Calculated properties

When Al₂Fe₂Si₃ (space group Im-3m, no. 229) is calculated with r²SCAN, the cell volume (Z = 6) is 546.4 Å³.